Calculated properties

When PdSr2SiC6 in P-6m2, no. 187 is calculated with r2SCAN meta-GGA, the net magnetic moment is 0.00 μB per formula unit.

We ran r²SCAN+rVV10 on W4Ti3Zr3S20 in P3, no. 143 and found that its net magnetic moment is 0.00 μB/formula unit.

When CsMnO2 in Cmce is calculated with PBE+U (remark: another spin order may be lower), the net moment is 4.0 μB/formula unit.

When VCa3N3 in Cmcm, no. 63 is calculated with r2SCAN meta-GGA, the magnetic moment per formula unit is 0.00 μB.